First-principles data

triclinic copper aluminum selenide (CuAl3Se5) [P1], negative charge carriers (e⁻) by HSE06 + SOC → highest power factor over relaxation time (300 K) 8.2 ×10¹⁰ W/(m K² s), highest power factor over relaxation time (600 K) 25 ×10¹⁰ W/(m K² s), highest power factor over relaxation time (900 K) 42 ×10¹⁰ W/(m K² s)
monoclinic indium hafnium sulfide (In2HfS3) [P21/m], negative charge carriers (e⁻) by r²SCAN + SOC (remark: The undoped crystal's own electrons and holes change the coefficient by 10 μV/K or more up to 10¹⁹ per cm³ at 300 K, up to 10²⁰ at 600 K and up to 10²⁰ at 900 K, and the second set's often at heavier doping and lower temperature too. Those values hang on the gap, and on giving electrons and holes the same relaxation time. r2SCAN usually makes a gap too narrow. HSE06 gives these bands a gap of 0.11 eV) → highest power factor over relaxation time (with a coefficient of at least 100 microvolt per K, 300 K) 7.7 ×10¹⁰ W/(m K² s), highest power factor over relaxation time (with a coefficient of at least 100 microvolt per K, 600 K) 27 ×10¹⁰ W/(m K² s)